Crystal	Symmetry	Method	Vibrational free energy (50 K) [meV/atom]	Vibrational free energy (100 K) [meV/atom]	Vibrational free energy (200 K) [meV/atom]	Vibrational free energy (298 K) [meV/atom]	Vibrational free energy (600 K) [meV/atom]	Vibrational free energy (1000 K) [meV/atom]
SrHfWO6	P-31c, #163	r2SCAN	65	63	51	32	-62	-242
CaAl2S4	Fddd, #70	r2SCAN	48	46	33	11	-96	-296
Rb2YPuO6	Fm-3m, #225	r2SCAN	49	47	33	11	-98	-299
CuCo4AlSe8	F-43m, #216	r2SCAN	38	35	20	-5	-123	-339
Y6IrO12	R-3, #148	r2SCAN	62	61	52	35	-54	-227
SrAg2SiSe4	I222, #23	r²SCAN+rVV10	25	18	-9	-47	-206	-477
AgNiPd2O6	C2/m, #12	r²SCAN+U	67	65	56	40	-47	-216
AlVO3	P-1, #2	r²SCAN+U	81	81	76	66	1	-138
Nb4NiP	P4/mcc, #124	r2SCAN	38	36	21	-3	-120	-334